We ran r2SCAN meta-GGA on TaVPt6 (Cmmm) (+2.4% biaxial strain in the (001) plane) and found that its first-shell Pt bond distance (max.) is 2.835 Å and its lattice strain perpendicular to the (001) planes is -1.519 %.
We ran r²SCAN+D3(BJ) on C4H16Cl6N2Pt (Immm) (-1.6% uniaxial strain along [100]) and found that its first-shell Pt bond distance (max.) is 2.341 Å and its mean transverse strain ε_trans is 0.301 %.